Calculated properties

Calculations on Ba<sub>2</sub>GeI<sub>6</sub> in R-3m, #166 with r2SCAN+D3(BJ) (remark: without LO-TO splitting) yield a highest zone-center phonon frequency of 140 cm-1.
Calculations on GeSF<sub>2</sub> in Pnna, #52 with r2SCAN+rVV10 yield a bulk over shear modulus of 1.52, a longitudinal sound speed of 2.58 km/s, a transverse sound speed of 1.53 km/s, a mean sound speed of 1.69 km/s, a Debye temperature of 191 K and a minimum lattice thermal conductivity of 0.45 W/(m K).
With r²SCAN, we obtain for FeNi2ZnN in P4/mmm a largest spin moment within a sphere of 2.24 μB.
Calculations on Se<sub>Si</sub> in olivine-type Ca<sub>2</sub>SiSe<sub>4</sub> with HSE yield a transition level above valence band (+2/0) of 0.93 eV, a transition level below conduction band (+2/0) of 2.53 eV, a transition level above valence band (0/-1) of 2.10 eV, a transition level below conduction band (0/-1) of 1.35 eV, a transition level above valence band (-1/-2) of 2.19 eV and a transition level below conduction band (-1/-2) of 1.26 eV.